r2SCAN meta-GGA predicts that NiFeO3 (R-3) has a volume of the unit cell (hexagonal axes, Z = 6) of 283.5 Å³ and a volume per atom of 9.450 Å³. r2SCAN meta-GGA gives Sn3As2Se6 (P-31m) a unit cell volume of 297.4 Å³ and a number of formula units Z of 1. BEEF-vdW gives K2TaNbO6 (Cm) a volume of the unit cell (20 atoms) of 269.5 Å³. DFT (PBEsol) predicts that InGaNSb (Pmm2) has a unit cell volume (4 atoms) of 82.85 Å³. r2SCAN+rVV10 gives Rb3K5Be8O12 (R3) a cell volume V (hexagonal axes) of 1126 Å³ and a number of formula units Z of 3. DFT (PBE) gives Nb4Co5Sb5 (I-4) a volume of the unit cell of 518.8 Å³ and a number of atoms in the cell of 28. MACE-MPA-0 (machine-learned potential) predicts that HfRhP (P-62m) has a cell volume of 136.6 Å³ and a number of formula units Z of 3. r2SCAN meta-GGA predicts that LiPdBi (P6_3/mmc) has a unit cell volume (Z = 2) of 116.5 Å³. vdW-DF-cx predicts that CdI2-type VTe2 has a volume of the unit cell of 72.33 Å³, a number of atoms in the cell of 3 and a volume per atom of 24.11 Å³. DFT (PBEsol) predicts that Ag2RhAu (Cmmm) has a volume of the unit cell (Z = 2) of 127.3 Å³. r2SCAN meta-GGA gives Hf3Zr2Si4 (P2_1/c) a unit cell volume (Z = 2) of 323.5 Å³. r2SCAN+rVV10 predicts that NaBe2(BO3)F2 (C2) has a unit cell volume (72 atoms) of 730.1 Å³.